DFT results

C18H18N2 [P-1]; r2SCAN+rVV10 shifted to the HSE06 gap; direct absorption onset at α = 1 μm⁻¹: 3.52 eV; theoretical absorption edge offset above E_g: 0.08 eV; direct absorption onset at α = 10 μm⁻¹: 3.77 eV; direct-transition absorption coefficient α(589 nm): 0.00 per μm; theoretical maximum power conversion efficiency of a 0.5 μm thick solar cell from direct absorption: 1.1 %
alpha-Al2O3 [R-3c], Ru at an interstitial site; r2SCAN with HSE06 band edges (remark: further charges may be stable); ZPL for capture of a valence-band hole (initial charge state +1): 5.49 eV; lattice reorganization energy λ (h⁺ capture, initial q = +1): 1.67 eV; mean phonon energy ħω for hole capture at q = +1: 80 meV; lower-bound Huang-Rhys factor for capture of a hole by the defect with charge +1: 21.0; classical NMP hole-capture barrier (initial charge state +1): 2.18 eV; E_em (radiative h⁺ capture, initial charge +1): 3.82 eV
Ag6ZnSn [Amm2]; r2SCAN meta-GGA; 450 nm reflectance: 74 %; 550 nm reflectance: 78 %; 633 nm reflectance: 81 %; 650 nm reflectance: 81 %
α-Li3BO3, mobile electrons; HSE06 + SOC; Seebeck coefficient (1e+18 cm⁻³ doping, 600 K): -544 uV/K; Seebeck coefficient (1e+19 cm⁻³ doping, 600 K): -347 uV/K; Seebeck coefficient (1e+20 cm⁻³ doping, 600 K): -164 uV/K
orthorhombic PdGe(011) on top of trigonal GeO2(10-10); r2SCAN+rVV10; shortest nearest-neighbor distance across the interface: 1.75 Å
Cs4KMn3Br12 [Im-3m]; r2SCAN+U+rVV10; η of the EFG at Mn: 0.00; size of the Mn NMR quadrupolar coupling C_Q: 38.6 MHz; highest Mn NQR frequency: 11.6 MHz
CuSbS3 [C2/m]; DFT (PBEsol); cell volume per atom: 24 Å³ per atom
ZrGe2O6 [C2/c]; r2SCAN meta-GGA; low-frequency dielectric constant: 9